compound & space group & functional & result \\
\hline
Pb2ScSbO6 & R3 & a calculation of effective masses (r2SCAN on HSE06's structure, without spin-orbit coupling) & minimum eigenvalue of the hole effective-mass tensor 0.82 m_0; maximum eigenvalue of the hole effective-mass tensor 0.91 m_0; vertical energy spacing from the valence band edge to the next band below 0.88 eV; smallest splitting between the lowest and next conduction bands near the conduction band minimum 0.52 eV; smallest separation ΔE_min to the next band for near-edge hole states 0.78 eV \\
TaAlRu2 & P4/mmm & DFT (PBE) & enthalpy of formation -0.7 eV/atom \\
K5Te3 & I4/m & r2SCAN+rVV10 & vertical energy spacing from the valence band edge to the next band below 0.21 eV; smallest splitting between the lowest and next conduction bands near the conduction band minimum 3.37 eV; smallest separation ΔE_min to the next band for near-edge hole states 0.00 eV; mean effective mass m* of the heavier charge carrier 4.28 m_0; contrast between electron and hole directions 4.7 \\
cubic Sn3Ge5 & #215 & PET-OMAD-S (machine-learned potential) & polycrystalline longitudinal elastic wave velocity vl 3.943 km/s; polycrystalline transverse sound velocity 2.143 km/s; Debye characteristic temperature from elastic data 237.0 K \\